{"compound": "wurtz-stannite Cu2ZnSiS4", "system": "substitutional phosphorus on the silicon site", "method": "HSE06", "charge-state transition level (+/0) referenced to the VBM [eV]": 1.62, "donor ionization energy (+/0) [eV]": 1.04, "acceptor ionization energy (0/−) [eV]": 1.69, "charge-state transition level (0/−) under the CBM [eV]": 0.98}
{"compound": "calcite-type ScBO3", "space_group": "R-3c", "system": "interstitial O", "method": "r²SCAN with HSE06 band edges", "charge-state transition level (+/0) referenced to the VBM [eV]": 1.12, "donor ionization energy (+/0) [eV]": 5.18, "charge-state transition level (0/2−) referenced to the VBM [eV]": 2.54, "charge-state transition level (0/2−) under the CBM [eV]": 3.76}
{"compound": "alpha-SrCN2", "space_group": "Pnma", "system": "substitutional manganese on the strontium site", "method": "r²SCAN with HSE06 band edges", "remark": "further charges may be stable", "charge-state transition level (2+/+) referenced to the VBM [eV]": 0.53, "charge-state transition level (2+/+) under the CBM [eV]": 4.30, "charge-state transition level (+/0) referenced to the VBM [eV]": 1.31, "donor ionization energy (+/0) [eV]": 3.52, "charge-state transition level (0/2−) referenced to the VBM [eV]": 4.79, "charge-state transition level (0/2−) under the CBM [eV]": 0.04}
{"compound": "zincblende InAs", "space_group": "F-43m", "system": "indium vacancy", "method": "r²SCAN+rVV10 with HSE06 band edges", "charge-state transition level (+/0) referenced to the VBM [eV]": 0.42, "donor ionization energy (+/0) [eV]": 0.00}